Calculated properties

Task: estimate the r2SCAN+rVV10 result for ordered YTe<sub>0.5</sub>Se<sub>0.5</sub> in #194.
Answer: unscreened free-carrier plasma energy ħω_p 2.46 eV, lowest unscreened intraband plasma energy over electric-field directions 1.80 eV, lowest plasmon excitation energy 15.85 eV, plasmonic quality factor −ε<sub>1</sub>/ε<sub>2</sub> at 633 nm 0.47, absorptance averaged over the solar spectrum in the opaque limit 47 % and visible light transmittance of a 10 nm film 46 %

Task: estimate the r2SCAN meta-GGA result for MnFe<sub>2</sub>Ru in #123.
Answer: formation energy 0.01 eV per atom

Task: estimate the HSE06 hybrid DFT result for Rb2CeNpN4 in P2/m.
Answer: calculated VBM–CBM gap 2.18 eV

Task: estimate the r2SCAN meta-GGA result for GdBiCu<sub>2</sub>O<sub>2</sub>Se<sub>2</sub> in #99.
Answer: nearest-neighbour bond length d(Bi–O) 2.30 Å, nearest-neighbour bond length d(Gd–O) 2.30 Å and nearest-neighbour bond length d(Cu–Se) 2.48 Å

Q: What does r2SCAN+rVV10 with HSE06 band edges give for a Cu<sub>3</sub>AsS<sub>4</sub>(110) [Pmn2<sub>1</sub>]/AlN(10-10) [P6<sub>3</sub>mc] stack?
A: The valence band offset (Cu<sub>3</sub>AsS<sub>4</sub> relative to AlN) is 1.72 eV and the conduction band offset (Cu<sub>3</sub>AsS<sub>4</sub> relative to AlN) is -2.95 eV.

Q: What does r2SCAN meta-GGA give for DyRe<sub>2</sub> in #194?
A: The Dy 5d contribution to N(E<sub>F</sub>) in states per eV per Dy atom is 0.36 and the Re 5d contribution to N(E<sub>F</sub>) in states per eV per Re atom is 0.77.

Q: What does HSE06 hybrid DFT give for the (101) surface of K2Na3SiP3 in Pnma (ending in Na over P, from the bulk band edges)?
A: The E<sub>vac</sub> − E<sub>VBM</sub> is 3.33 eV.

Q: What does r2SCAN+rVV10 give for C<sub>10</sub>H<sub>9</sub>BrO<sub>2</sub> in #2?
A: The m<sub>e</sub>* (DOS) is 3.5 m_0, the effective density of states for electrons at T = 300 K is 1.6e+20 cm^-3, the energy distance from the lowest conduction band to the next is 0.21 eV, the effective hole mass is 3.9 m_0, the density of states effective mass of holes is 9.0 m_0 and the effective DOS N<sub>v</sub> (T = 300 K) is 6.8e+20 cm^-3.

Q: What does r2SCAN meta-GGA give for Ba2ZnOsO6 in Fm-3m?
A: The average on-site plus induced spin moment μ<sub>s</sub> per Os is 1.97 μ_B.

Task: estimate the Boltzmann equation in r2SCAN result for CaGd<sub>2</sub>Te<sub>4</sub> in #12 (temperature: 300) (remark: without scattering by spins).
Answer: directionally averaged lattice contribution to the thermal conductivity at 300 K (DFT, r2SCAN) 2.5 W m-1 K-1, smallest eigenvalue of the κ<sub>L</sub> tensor at 300 K (r2SCAN-BTE) 1.60 W m-1 K-1 and lattice thermal conductivity anisotropy ratio κ<sub>max</sub>/κ<sub>min</sub> at 300 K (BTE, r2SCAN) 2.25

Q: What does r2SCAN shifted to the HSE06 gap give for Ba<sub>4</sub>AlNbO<sub>8</sub> in #65?
A: The refractive index n (λ → ∞) is 2.02, the high-frequency relative permittivity is 4.09, the optical constant n at 589 nm is 2.07, the long-wavelength birefringence is 0.010, the Δn(589 nm) is 0.015 and the Abbe number is 30.

Task: estimate the r2SCAN meta-GGA result for AgF (silver(I) fluoride) in #11.
Answer: reflectivity (450 nm) 15 %, reflectivity (550 nm) 16 %, reflectivity (633 nm) 17 % and reflectivity (650 nm) 17 %

Q: What does r2SCAN meta-GGA give for half-Heusler HfIrBi in #216?
A: The absorption cross section per unit volume of a small sphere in water from 400 to 700 nm is 4.5 μm²/μm³ and the absorption cross section per unit volume of a small sphere in water from 700 to 1350 nm is 1.5 μm²/μm³.

Q: What does r2SCAN with the coupling to phonons give for ScNi<sub>2</sub>B<sub>2</sub>C (scandium nickel borocarbide) in #139 (spin-orbit: if heavy)?
A: The γ (r2SCAN, with SOC correction if any) is 19.16 mJ/(mol K²).

Task: estimate the r2SCAN meta-GGA result for Ni<sub>5</sub>Si<sub>3</sub> in #15.
Answer: density 7.02 g/cm^3

Task: estimate the r2SCAN meta-GGA result for a random alloy of Sc<sub>0.5</sub>Ca<sub>0.5</sub>Ge in #63.
Answer: formation energy -0.75 eV per atom